We ran rVV10+SOC on SnPbTe2 in P4/mmm and found that its cell volume V is 139.0 Å³, its number of formula units Z is 1 and its volume per atom is 34.76 Å³.
We ran GGA-PBEsol on RuRhPt2Al4 in P4mm and found that its cell volume V (8 atoms) is 109.5 Å³.
We ran PET-OMat-S (machine-learned potential) on Cd4Mg2S3Se3 in P3m1 and found that its cell volume V (12 atoms) is 323.6 Å³.
When Al6Se7 in P2_1/m is calculated with PET-OMat-S (machine-learned potential), the cell volume V (26 atoms) is 564.3 Å³.
When Ca6Rh5O15 in R32 is calculated with r²SCAN, the cell volume V (hexagonal axes, 78 atoms) is 967.2 Å³.
When Hf2TaTiO8 in Pmm2 is calculated with SevenNet-l3i5 (machine-learned potential), the cell volume V (12 atoms) is 132.0 Å³ and the volume per atom is 11.00 Å³.
We ran GGA-PBEsol on Sr2ZrTiO6 in I4/m and found that its cell volume V is 254.7 Å³ and its number of formula units Z is 2.
We ran GGA-PBEsol on WCo3PtNi3 in P-4m2 and found that its cell volume V (8 atoms) is 91.81 Å³.
When rock-salt AgCl in Fm-3m is calculated with vdW-DF2, the cell volume V is 193.6 Å³ and the number of formula units Z is 4.
We ran MACE-MPA-0 (machine-learned potential) on Sn3N4 (tin(IV) nitride) in I-43d and found that its cell volume V (Z = 4) is 433.8 Å³.
We ran PET-OMat-S (machine-learned potential) on Hf2MoCN2 in Imm2 and found that its cell volume V is 137.2 Å³ and its number of atoms in the cell is 12.
We ran r2SCAN+rVV10 on MgBeTe2 in Pna2_1 and found that its cell volume V is 439.7 Å³, its number of atoms in the cell is 16 and its volume per atom is 27.48 Å³.
We ran SevenNet-0 (machine-learned potential) on NbCo2Ni in P4/mmm and found that its cell volume V is 49.12 Å³ and its number of formula units Z is 1.
When BiOF (bismuth oxide fluoride) in I4_1md is calculated with r²SCAN, the cell volume V is 242.8 Å³, the number of atoms in the cell is 12 and the volume per atom is 20.23 Å³.
When TiNbBi in P4/nmm is calculated with HSE, the cell volume V (Z = 2) is 116.2 Å³.
When Mg2Mn2SeTe3 in P-4m2 is calculated with HSE (remark: not the ground state), the cell volume V is 252.1 Å³ and the number of formula units Z is 1.